- TaV3Mo4 (space group Pmmm): DFT-r2SCAN hull distance 35 meV/atom, cohesive energy (E_coh) 5.68 eV/atom, density of states at the Fermi level 0.65 per eV per atom, Sommerfeld parameter γ from the bare DOS at EF 12.24 mJ/(mol K²), crystallographic density Dx 9.98 g/cm³, formation energy per atom including spin-orbit coupling -0.121 eV/atom
- ZrN (zirconium mononitride) (space group P6₃/mmc, hexagonal): r2SCAN with the coupling to phonons γ (r2SCAN, with SOC correction if any) 0.50 mJ/(mol K²) [observed: ZrN (B1, Fm-3m): Sommerfeld coefficient 2.66 mJ/(mol K²) (low-temperature specific heat)]